formula & space group & theory & result \\
\hline
SrIn4 & C2/m & r2SCAN meta-GGA & cell volume V 569.2 Å³; number of atoms in the cell 20 \\
HgPdV2S4 & C2/m & DFT (PBEsol) & volume of the unit cell 264.6 Å³; number of atoms in the cell 16 \\
ReRh2 & Cmcm & PET-OMat-S (machine-learned potential) & cell volume V 170.6 Å³; number of atoms in the cell 12 \\
indium(I) bromide & Cmcm & r2SCAN meta-GGA & unit cell volume 260.3 Å³; number of formula units Z 4; volume per atom 32.54 Å³ \\
wurtzite SiGe & P63mc & DFT-LDA & unit-cell volume 82.28 Å³; number of formula units Z 2; volume per atom 20.57 Å³ \\
Ga3N2As & I-4m2 & AM05 & unit cell volume 174.4 Å³; number of atoms in the cell 12 \\
Cr5VC4 & P-3m1 & PET-OMat-S (machine-learned potential) & unit cell volume (Z = 1) 98.00 Å³; volume per atom 9.800 Å³ \\
ordered Al1.5Ga0.5SiO5 & Pnn2 & r2SCAN meta-GGA & unit cell volume (32 atoms) 349.5 Å³; volume per atom 10.92 Å³ \\
Co7NiSi8 & R3 & rSCAN & unit-cell volume (hexagonal axes) 508.8 Å³; number of atoms in the cell 48 \\
Zn2Sb6Te4Se5S2 & P-3m1 & r2SCAN+rVV10 & volume of the conventional unit cell (19 atoms) 524.8 Å³ \\
Ba3Ho2P4S16 & Pbcn & vdW-DF-cx & volume of the unit cell (100 atoms) 2404 Å³ \\
LaCu2 & P6/mmm & RPBE & unit-cell volume 65.34 Å³; number of atoms in the cell 3 \\